Calculated properties

At the r²SCAN with HSE06 band edges level, a Fe_Ga center in GaAl3N4 (Pm, monoclinic) shows a photoluminescence linewidth at 300 K for recombination of a valence-band hole with the defect in charge state -1 of 0.53 eV. At the r2SCAN level, Ti2TcIn (P4/mmm) shows an E_form of -0.47 eV per atom. According to SevenNet-0 (machine-learned potential), NiGaAl (F-43m, cubic) (on the lattice of CuGaAl) has a lowest zone-center optical phonon frequency (negative if imaginary) of 141.4 cm-1. According to LAK, Sc2TiNbGe2 (P-4m2, tetragonal) (remark: doubtful: it includes the strain energy of another functional's geometry) has an E_form of -0.68 eV per atom. According to PBEsol, RbHgBiBr6 (P312, trigonal) (remark: doubtful) has a directionally averaged hole effective mass (harmonic mean) of 2.869 m0. According to r²SCAN+rVV10, Cu2MgSnTe4 (Pmn21) has a main component V_zz of the EFG tensor at Cu of -1.43 ×10²¹ V/m², a Cu quadrupolar asymmetry parameter η_Q of 0.57, a size of the Cu NMR quadrupolar coupling C_Q of 7.62 MHz, a Cu NQR frequency ν_NQR (highest line) of 4.01 MHz, a main component V_zz of the EFG tensor at Mg of -0.135 ×10²¹ V/m² and a Mg quadrupolar asymmetry parameter η_Q of 0.61. At the r2SCAN level, a (10-11)-oriented surface of Ag7ZnF12 (R-3, rhombohedral) (a half layer of Ag termination above F) shows a specific surface energy of 0.23 J m⁻². At the MACE-MPA-0 (machine-learned potential) level, Ti4CrMoCo2 (Pmma, orthorhombic) (2 + 2 superlattice) shows a volume per atom of 14.0 A^3/atom.